{"compound": "Sc2Zr8O19", "space_group": "P-4m2", "system": "electrons", "method": "HSE06 with spin–orbit coupling", "S at carrier concentration 1e+18 cm⁻³ and T = 300 K [μV K⁻¹]": -459, "S at carrier concentration 1e+19 cm⁻³ and T = 300 K [μV K⁻¹]": -261, "S at carrier concentration 1e+20 cm⁻³ and T = 300 K [μV K⁻¹]": -76}
{"compound": "SbS", "space_group": "P-3m1", "system": "electrons in the conduction band", "method": "HSE06 with spin–orbit coupling", "S at carrier concentration 1e+18 cm⁻³ and T = 300 K [μV K⁻¹]": -80, "S at carrier concentration 1e+19 cm⁻³ and T = 300 K [μV K⁻¹]": -102, "S at carrier concentration 1e+20 cm⁻³ and T = 300 K [μV K⁻¹]": -15}
{"compound": "TlH2PO4 (thallous dihydrogen phosphate)", "space_group": "P21/c", "system": "electrons in the conduction band", "method": "HSE06 with spin–orbit coupling", "S at carrier concentration 1e+18 cm⁻³ and T = 300 K [μV K⁻¹]": -584, "S at carrier concentration 1e+19 cm⁻³ and T = 300 K [μV K⁻¹]": -385, "S at carrier concentration 1e+20 cm⁻³ and T = 300 K [μV K⁻¹]": -189, "S at carrier concentration 1e+21 cm⁻³ and T = 300 K [μV K⁻¹]": -37}
{"compound": "BiSb3Te6", "space_group": "Cm", "system": "holes", "method": "r2SCAN with spin–orbit coupling", "remark": "The undoped crystal's own electrons and holes change the coefficient by 10 μV/K or more up to 10¹⁸ per cm³ at 300 K, up to 10¹⁹ at 600 K and up to 10²⁰ at 900 K, and the second set's often at heavier doping and lower temperature too. Those values hang on the gap, and on giving electrons and holes the same relaxation time. r2SCAN usually makes a gap too narrow. HSE06 gives these bands a gap of 0.12 eV", "S at carrier concentration 1e+18 cm⁻³ and T = 300 K [μV K⁻¹]": 192, "S at carrier concentration 1e+19 cm⁻³ and T = 300 K [μV K⁻¹]": 262, "S at carrier concentration 1e+20 cm⁻³ and T = 300 K [μV K⁻¹]": 116, "S at carrier concentration 1e+21 cm⁻³ and T = 300 K [μV K⁻¹]": 21}
{"compound": "LiPF6 (lithium hexafluorophosphate)", "space_group": "R-3", "system": "mobile holes (h⁺)", "method": "HSE06 with spin–orbit coupling", "remark": "The holes are so heavy that they may hop rather than move in bands, which the calculation assumes", "S at carrier concentration 1e+18 cm⁻³ and T = 300 K [μV K⁻¹]": 911, "S at carrier concentration 1e+19 cm⁻³ and T = 300 K [μV K⁻¹]": 713, "S at carrier concentration 1e+20 cm⁻³ and T = 300 K [μV K⁻¹]": 514, "S at carrier concentration 1e+21 cm⁻³ and T = 300 K [μV K⁻¹]": 315}
{"compound": "Zn3(AsO4)2 (trizinc diarsenate)", "space_group": "P21/c", "system": "electrons in the conduction band", "method": "HSE06 with spin–orbit coupling", "S at carrier concentration 1e+18 cm⁻³ and T = 300 K [μV K⁻¹]": -364, "S at carrier concentration 1e+19 cm⁻³ and T = 300 K [μV K⁻¹]": -177, "S at carrier concentration 1e+20 cm⁻³ and T = 300 K [μV K⁻¹]": -51}
{"compound": "Li2In2GeS6", "space_group": "Cc", "system": "electrons in the conduction band", "method": "HSE06 with spin–orbit coupling", "S at carrier concentration 1e+18 cm⁻³ and T = 300 K [μV K⁻¹]": -387, "S at carrier concentration 1e+19 cm⁻³ and T = 300 K [μV K⁻¹]": -198, "S at carrier concentration 1e+20 cm⁻³ and T = 300 K [μV K⁻¹]": -63}
{"compound": "VO(PO4) (oxovanadium(V) phosphate)", "space_group": "P4/n", "system": "electrons in the conduction band", "method": "r2SCAN with spin–orbit coupling", "S at carrier concentration 1e+18 cm⁻³ and T = 300 K [μV K⁻¹]": -703, "S at carrier concentration 1e+19 cm⁻³ and T = 300 K [μV K⁻¹]": -504, "S at carrier concentration 1e+20 cm⁻³ and T = 300 K [μV K⁻¹]": -308, "S at carrier concentration 1e+21 cm⁻³ and T = 300 K [μV K⁻¹]": -130}
{"compound": "AgPt2S4", "space_group": "P2/m", "system": "mobile holes (h⁺)", "method": "HSE06 with spin–orbit coupling", "S at carrier concentration 1e+18 cm⁻³ and T = 300 K [μV K⁻¹]": 488, "S at carrier concentration 1e+19 cm⁻³ and T = 300 K [μV K⁻¹]": 292, "S at carrier concentration 1e+20 cm⁻³ and T = 300 K [μV K⁻¹]": 117, "S at carrier concentration 1e+21 cm⁻³ and T = 300 K [μV K⁻¹]": 39}
{"compound": "MgAl2S4 (magnesium thioaluminate)", "space_group": "R-3m", "system": "electrons in the conduction band", "method": "HSE06 with spin–orbit coupling", "S at carrier concentration 1e+18 cm⁻³ and T = 300 K [μV K⁻¹]": -543, "S at carrier concentration 1e+19 cm⁻³ and T = 300 K [μV K⁻¹]": -347, "S at carrier concentration 1e+20 cm⁻³ and T = 300 K [μV K⁻¹]": -169, "S at carrier concentration 1e+21 cm⁻³ and T = 300 K [μV K⁻¹]": -61}
{"compound": "CdS (cadmium monosulfide)", "space_group": "R3m", "system": "mobile holes (h⁺)", "method": "HSE06 with spin–orbit coupling", "S at carrier concentration 1e+18 cm⁻³ and T = 300 K [μV K⁻¹]": 566, "S at carrier concentration 1e+19 cm⁻³ and T = 300 K [μV K⁻¹]": 370, "S at carrier concentration 1e+20 cm⁻³ and T = 300 K [μV K⁻¹]": 191, "S at carrier concentration 1e+21 cm⁻³ and T = 300 K [μV K⁻¹]": 62}
{"compound": "chalcopyrite silver indium ditelluride", "system": "mobile holes (h⁺)", "method": "HSE06 with spin–orbit coupling", "S at carrier concentration 1e+18 cm⁻³ and T = 300 K [μV K⁻¹]": 418, "S at carrier concentration 1e+19 cm⁻³ and T = 300 K [μV K⁻¹]": 238, "S at carrier concentration 1e+20 cm⁻³ and T = 300 K [μV K⁻¹]": 95, "S at carrier concentration 1e+21 cm⁻³ and T = 300 K [μV K⁻¹]": 27}